Computed values

compound & symmetry & system & method & remark & result \\
\hline
ZnBr$_2$ (zinc(II) bromide) & I4$_1$/acd, no. 142 & Cu interstitial & r2SCAN+rVV10 with HSE06 band edges & - & relaxation energy (hole capture at charge -1) 0.84 eV \\
Ag$_2$CuAsO$_4$ & P1, no. 1 & O self-interstitial & r2SCAN with HSE06 band edges & further charges may be stable & relaxation energy (hole capture at charge -1) 0.21 eV; mean phonon energy (hole capture at charge -1) 38 meV; lower bound on the Huang Rhys factor (hole capture at charge -1) 5.5 \\